Computed values

[N12] PdAu2Sn4 (R-3m, no. 166): formation energy = -0.24 eV per atom
[HSE06 hybrid DFT] MgTiN2 (R-3m, no. 166): calculated band gap = 1.29 eV
[r2SCAN meta-GGA] Sr2NiCuAl4 (Amm2): shear modulus = 40.1 GPa, Young's modulus = 97.3 GPa, Poisson ratio = 0.21, density = 3.96 g/cm³, hydrostatic bulk modulus = 54.7 GPa, universal anisotropy index = 0.56
[r2SCAN+U] La2CoMnO6 (R-3), neutral Co vacancy, Co-rich: formation energy = 3.30 eV
[mBEEF] RhPt3 (I4/mmm): density of states within about 0.4 eV of the Fermi level = 1.530 states/eV per atom
[PET-OMat-S (machine-learned potential)] TiPdTe4 (P-3m1): formation energy = -0.49 eV per atom
[r2SCAN+rVV10] Cu2MgSiS4 (Pmn21): formation energy = -0.85 eV per atom
[r2SCAN meta-GGA] Y5Pt2Bi (I4/mcm, no. 140): shear modulus = 23.7 GPa, Young's modulus = 63.8 GPa, Poisson ratio = 0.34, density = 8.25 g/cm³, hydrostatic bulk modulus = 67.9 GPa, universal anisotropy index = 1.4
[r2SCAN meta-GGA] Bi3AsSe3 (R3m): shear modulus = 18 GPa, Young's modulus = 45 GPa
[r2SCAN meta-GGA] Ni4IrCu (C2/m, no. 12): shear modulus = 98.2 GPa, Young's modulus = 257 GPa, Poisson ratio = 0.31, density = 11.9 g/cm³, hydrostatic bulk modulus = 227 GPa, universal anisotropy index = 0.91
[r2SCAN meta-GGA] Ba2PtGa3 (Fmmm): volume = 27.9 Å³ per atom
[r2SCAN with HSE06 band edges] silicon dicarbodiimide (Pn-3m, no. 224), H at an interstitial site (H_{i}) (remark: The perfect crystal gains by a distortion that a defect or a carrier set off in another calculation, so it is probably unstable at 0 K, and these numbers are for the undistorted form): zero phonon line (electron capture at charge 0) = 2.93 eV, relaxation energy (electron capture at charge 0) = 2.54 eV
[r2SCAN meta-GGA] Bi6SbO12 (R-3, no. 148), antimony-121 Mössbauer spectra: isomer shift against InSb (Sb) = 7.83 mm/s, quadrupole coupling (Sb) = -0.76 mm/s, field gradient Vzz (Sb) = 1.73 ×10²¹ V/m², field gradient's asymmetry (Sb) = 0.00
[r2SCAN+U] Ba2CePuO6 (P2_1/c, no. 14): net magnetic moment = 0.40 μB per atom
[r2SCAN+rVV10] V4Nb2MoWSe16 (Amm2, no. 38): calculated band gap = 0.00 eV
[r2SCAN meta-GGA] HfV4W (F-43m, no. 216) (remark: doubtful): electron-phonon coupling constant λ = 1.779, electrons' mean free path at 300 K = 1.179 nm
[r2SCAN meta-GGA] Li3Y3TiS8 (R-3m): field gradient Vzz (Ti) = -0.37 ×10²¹ V/m², field gradient's asymmetry (Ti) = 0.00, quadrupole coupling size (Ti) = 2.19 MHz, highest NQR line (Ti) = 0.470 MHz
[r2SCAN+rVV10] CuTa2Se5 (Cmcm, no. 63): calculated band gap = 0.00 eV
[r2SCAN meta-GGA] LaScSi3 (Cmcm, no. 63): states at the Fermi level per eV per atom of its element (La 5d) = 0.40, states at the Fermi level per eV per atom of its element (La 4f) = 0.13, states at the Fermi level per eV per atom of its element (Sc 3d) = 0.59, states at the Fermi level per eV per atom of its element (Si 3p) = 0.22
[r2SCAN+rVV10] RbK3Na2As2 (P3m1, no. 156): energy above hull = 3 meV/atom, cohesive energy = 2.00 eV/atom, density = 2.54 g/cm³
[r2SCAN with HSE06 band edges] tetragonal perovskite barium titanate, Cu at the Ti position (Cu_{Ti}) (remark: further charges may be stable; By its imaginary polar vibration the perfect crystal would distort at 0 K, and these numbers are for the undistorted form): emission width at 300 K (electron capture at charge -1) = 0.65 eV
[r2SCAN meta-GGA] ZrNb2Fe5 (R3m, no. 160): formation energy = -0.05 eV per atom
[EAM (force field)] Au3Cu (I4/mmm, no. 139): bulk modulus = 211 GPa
[r2SCAN+U] Ca6VMo5O24 (P-1, no. 2): volume = 12.9 Å³ per atom
[r2SCAN meta-GGA] Sr3CoN3 (P6_3/m, no. 176): mean spins with what they induce (Co) = 3.84 μB
[GAM] KBa2SbO5 (Immm, no. 71) (remark: doubtful): hole mass (harmonic mean over directions) = 1.978 m_e
[PET-OMat-S (machine-learned potential)] AuMgBi (R-3m): lowest optical phonon at the zone centre (negative if imaginary) = 33.00 cm⁻¹
[r2SCAN+U] Co7GeB16O32 (C2, no. 5): density = 4.30 g/cm³, energy above competing phases = 79 meV/atom
[PET-OMat-S (machine-learned potential)] SnCd3Se4 (I4/mmm, no. 139): lowest optical phonon at the zone centre (negative if imaginary) = 34.79 cm⁻¹
[r2SCAN+rVV10] C26H31NO3 (P1, no. 1): field gradient Vzz (N) = -8.53 ×10²¹ V/m², field gradient's asymmetry (N) = 0.13, quadrupole coupling size (N) = 4.21 MHz, highest NQR line (N) = 3.30 MHz
[SevenNet-0 (machine-learned potential)] Mg7ZnGe4 (P-43m, no. 215): volume = 21.4 Å³ per atom
[r2SCAN meta-GGA] Y2FeAgC (P4/mmm, no. 123): interband ε2 (3 eV) = 10, interband ε2 (5 eV) = 4.6